Computed values

| compound | symmetry | method | average plasma frequency [eV] |
|---|---|---|---|
| RbBa2Bi2O7 | I4mm | r²SCAN, from the Fermi surface | 2.51 |
| LiAu5Si | P4/mmm | r²SCAN, from the Fermi surface | 7.00 |